{"formula": "NbSn2", "sg": "I4/mmm", "xc": "DFT (PBEsol)", "unit cell volume [Å³]": 121.9, "number of atoms in the cell": 6}
{"formula": "PVSe4", "sg": "P-6m2", "xc": "PBE+D3(BJ)", "unit-cell volume (Z = 1) [Å³]": 119.5, "volume per atom [Å³]": 19.91}
{"formula": "Fe9Mo3Co2", "sg": "Amm2", "xc": "EAM (force field)", "cell volume (28 atoms) [Å³]": 345.5}
{"formula": "bcc Ta", "xc": "optB88-vdW", "unit cell volume (2 atoms) [Å³]": 36.36}
{"formula": "Au3In3N2As2", "sg": "P4mm", "xc": "DFT (PBEsol)", "conventional cell volume [Å³]": 191.4, "number of formula units Z": 1}
{"formula": "ZnNi4O6", "sg": "Cmcm", "xc": "r2SCAN meta-GGA", "conventional cell volume [Å³]": 401.3, "number of atoms in the cell": 44}
{"formula": "Y2Zr8O19", "sg": "P-4m2", "xc": "r2SCAN meta-GGA", "unit cell volume [Å³]": 341.6, "number of formula units Z": 1}
{"formula": "Sn2Te3", "sg": "R-3m", "xc": "r2SCAN+rVV10+SOC", "cell volume (hexagonal axes) [Å³]": 477.8, "number of formula units Z": 3}
{"formula": "Mg3Zn3SeTe5", "sg": "P3m1", "xc": "DFT (PBEsol)", "unit cell volume [Å³]": 353.5, "number of formula units Z": 1}
{"formula": "YInS2", "sg": "R-3m", "xc": "HSE03", "conventional cell volume (hexagonal axes, Z = 3) [Å³]": 308.9}
{"formula": "Hf2VC2N", "sg": "Imm2", "xc": "DFT (PBEsol)", "unit cell volume [Å³]": 131.4, "number of atoms in the cell": 12}
{"formula": "ZrSnS2Se2", "sg": "C2", "xc": "PET-OMat-S (machine-learned potential)", "unit cell volume [Å³]": 400.5, "number of formula units Z": 2}
{"formula": "Zr2Ti3VC6", "sg": "P4/mmm", "xc": "PET-MAD-S 1.6 (machine-learned potential)", "unit cell volume (12 atoms) [Å³]": 133.2}
{"formula": "Hf2Ti4In2C", "sg": "I4/mmm", "xc": "r2SCAN meta-GGA", "volume of the conventional unit cell [Å³]": 316.3, "number of formula units Z": 2}
{"formula": "NiAu2Ga2", "sg": "P21/m", "xc": "r2SCAN meta-GGA", "conventional cell volume (10 atoms) [Å³]": 159.7}
{"formula": "Ti4PtNi3Si4", "sg": "Pm", "xc": "CHGNet 0.3.0 (machine-learned potential)", "volume of the unit cell [Å³]": 164.5, "number of formula units Z": 1}